crystal	space group	theory	result
Nb4CN	Cmmm	PET-OMAD-S (machine-learned potential)	unit cell volume 164.3 Å³; number of formula units Z 2; volume per atom 13.70 Å³
Fe2Nb	Fd-3m	PET-OMat-S (machine-learned potential)	unit cell volume (24 atoms) 317.4 Å³
FeTaO2Se2	P2/m	PET-OMat-S (machine-learned potential)	unit cell volume 100.6 Å³; number of formula units Z 1
C16 Al2Cu	-	GGA-PBEsol	unit cell volume 173.4 Å³; number of atoms in the cell 12
PdPt3In4	R3	r2SCAN+rVV10	unit cell volume (hexagonal axes) 424.6 Å³; number of formula units Z 3
PbSr2O3	C2	r²SCAN	unit cell volume 421.0 Å³; number of formula units Z 4
GaCuAu4	Cmmm	r2SCAN+rVV10	unit cell volume 190.5 Å³; number of formula units Z 2
CuPd2Te6	P-31m	r2SCAN+rVV10	unit cell volume 216.3 Å³; number of atoms in the cell 9; volume per atom 24.03 Å³
GaNH2	P3m1	HSE06+D3	unit cell volume (Z = 1) 39.88 Å³; volume per atom 9.970 Å³
Zn3FeHf2	R-3m	MACE-MPA-0 (machine-learned potential)	unit cell volume (hexagonal axes, 18 atoms) 281.7 Å³
GaInSe2	P63mc	PET-MAD-S 1.6+D3(BJ) (machine-learned potential)	unit cell volume 215.1 Å³; number of formula units Z 2
Ac(CN2)F	Cmcm	r²SCAN	unit cell volume (Z = 4) 289.6 Å³
Mo4SeTe7	Pm	PBE+D3(BJ)	unit cell volume 283.1 Å³; number of atoms in the cell 12
La2PSb	P4/mmm	PET-OMat-S (machine-learned potential)	unit cell volume 126.0 Å³; number of formula units Z 1
Ag6SiO8S	I41/amd	r2SCANh	unit cell volume 869.1 Å³; number of formula units Z 4; volume per atom 13.58 Å³
LiCs2Sb	F-43m	HSE	unit cell volume (Z = 4) 622.4 Å³